Simulation summary

Crystal & Symmetry & Case & Method & Distance from H to its farthest first-shell neighbor [angstrom] & Mean transverse strain ε_trans [%] \\
\hline
C8H6S2 & P21/c & uniaxial strain ∥ [001]: +0.75% & HSE06+D3 & 1.082 & -0.345 \\